DFT results

| Compound | Space group | Case | Theory | Remark | Result | observed |
|---|---|---|---|---|---|---|
| sodium zinc pyrophosphate (Na2ZnP2O7) | P42/mnm | - | r²SCAN | has imaginary modes | ion-clamped dielectric constant 2.40; n 1.55; double refraction 0.072; reflectivity below the band gap 0.047; electronic dipole polarizability 11.6 Å³ per formula unit; largest ω_LO among the polar modes 1235 cm⁻¹ | - |
| ErKO2 | R-3m | - | r²SCAN | - | ion-clamped dielectric constant 3.34; lattice contribution to the permittivity ε_latt 9.76; n 1.83; double refraction 0.131; reflectivity below the band gap 0.086; electronic dipole polarizability 6.51 Å³ per formula unit | - |
| scacchite (manganese(II) chloride) | R-3m | - | r2SCAN+U+rVV10 and HSE06 | - | ion-clamped dielectric constant 3.15; lattice contribution to the permittivity ε_latt 3.38; n 1.77; double refraction 0.139; reflectivity below the band gap 0.078; electronic dipole polarizability 6.83 Å³ per formula unit | refractive index 1.622 (scacchite, at 589 nm, along c) |
| AuLaO2 | P63/mmc | - | HSE | - | ion-clamped dielectric constant 4.38; wavenumber of the lowest optical phonon at the Γ point 25 cm⁻¹; wavenumber of the highest vibrational mode at the Brillouin zone center with TO–LO splitting 660 cm⁻¹ | - |
| lead hexaaluminate (PbAl12O19) | P63/mmc | - | r²SCAN | has imaginary modes | ion-clamped dielectric constant 3.41; n 1.85; double refraction 0.025; reflectivity below the band gap 0.088; electronic dipole polarizability 31.5 Å³ per formula unit; largest ω_LO among the polar modes 892 cm⁻¹ | - |
| chromium(II,III) fluoride (Cr2F5) | C2/c | - | r2SCAN+U and HSE06 | - | ion-clamped dielectric constant 2.47; lattice contribution to the permittivity ε_latt 2.90; n 1.57; double refraction 0.036; reflectivity below the band gap 0.049; electronic dipole polarizability 7.02 Å³ per formula unit | - |
| K2PbCr2O8 | R-3m | - | HSE | - | ion-clamped dielectric constant 3.48; n 1.87; double refraction 0.207; reflectivity below the band gap 0.091; electronic dipole polarizability 21.1 Å³ per formula unit | - |
| cadmium orthosilicate (Cd2SiO4) | R-3 | - | r2SCAN0 | - | ion-clamped dielectric constant 2.84; wavenumber of the lowest optical phonon at the Γ point 33 cm⁻¹; wavenumber of the highest vibrational mode at the Brillouin zone center with TO–LO splitting 1020 cm⁻¹ | - |
| Pb4MgS5 | I4/m | - | r²SCAN | - | ion-clamped dielectric constant 10.86; wavenumber of the lowest optical phonon at the Γ point -113 cm⁻¹; wavenumber of the highest vibrational mode at the Brillouin zone center with TO–LO splitting 289 cm⁻¹ | - |
| CdS2Zn | Pmc21 | - | r²SCAN | - | ion-clamped dielectric constant 5.42; lattice contribution to the permittivity ε_latt 3.40; n 2.33; double refraction 0.036; reflectivity below the band gap 0.159; electronic dipole polarizability 12.7 Å³ per formula unit | - |
| F6TiZr | R-3m | - | r2SCAN+U and HSE06 | - | ion-clamped dielectric constant 2.43; lattice contribution to the permittivity ε_latt 2.59; n 1.56; double refraction 0.015; reflectivity below the band gap 0.048; electronic dipole polarizability 10.9 Å³ per formula unit | - |
| rock-salt lithium hydride | - | at the r²SCAN equilibrium geometry | r2SCAN with independent particles and G0W0's gap | - | ion-clamped dielectric constant 3.20 | electronic permittivity 3.6 (table mostly at 300 K) |
| Ag2HgS4Sn | Pmn21 | - | r²SCAN | - | ion-clamped dielectric constant 8.00 | - |
| Ba2O6SnZr | Fm-3m | - | r²SCAN | - | ion-clamped dielectric constant 4.28; lattice contribution to the permittivity ε_latt 20.0; n 2.07; double refraction 0.000; reflectivity below the band gap 0.121; electronic dipole polarizability 18.0 Å³ per formula unit | - |
| Ta2O5 | Pbam | - | r²SCAN | - | ion-clamped dielectric constant 3.65; lattice contribution to the permittivity ε_latt 9.02; n 1.91; double refraction 0.205; reflectivity below the band gap 0.098; electronic dipole polarizability 13.5 Å³ per formula unit | Ta2O5 (phase not stated): electronic permittivity 4.84 (from refractive index squared), refractive index 2.27 (at 488 nm) |
| strontium magnesium tantalate (Sr3MgTa2O9) | P-3m1 | - | r²SCAN | - | ion-clamped dielectric constant 4.02; wavenumber of the lowest optical phonon at the Γ point -13 cm⁻¹; wavenumber of the highest vibrational mode at the Brillouin zone center with TO–LO splitting 879 cm⁻¹ | - |